r²SCAN+rVV10 shifted to the HSE06 gap predicts that C4H6NO5Rh (P21/c, monoclinic) has a long-wavelength refractive index of 2.07, an optical permittivity ε_opt of 4.27, a refractive index at 589 nm of 2.35, a long-wavelength Δn of 0.827, a Δn at 589 nm of 1.343 and an E_onset (direct absorption, α = 1/μm) of 2.43 eV.
r²SCAN+rVV10 shifted to the HSE06 gap gives C11H15N5O6 (P21, monoclinic) a real part of the refractive index at 589 nm with the electric field 40° off the a axis of 1.65, an index of refraction along b at a wavelength of 589 nm of 1.81 and a n(589 nm) at 45° from c of 2.31.